| formula | symmetry | functional | result |
|---|---|---|---|
| Y2AlAg | Fm-3m, No. 225 | hybrid DFT (HSE06) | conventional cell volume (16 atoms) 388.8 Å³ |
| InGaTe2 | I4/mcm, No. 140 | DFT (r2SCAN) | conventional cell volume (16 atoms) 490.7 Å³ |
| Sc2SnN | P63/mmc | DFT (r2SCAN) | conventional cell volume (8 atoms) 135.5 Å³ |
| InGaAsSb | P3m1, No. 156 | MACE-MPA-0 (machine-learned potential) | conventional cell volume 120.7 Å³; number of atoms in the cell 4 |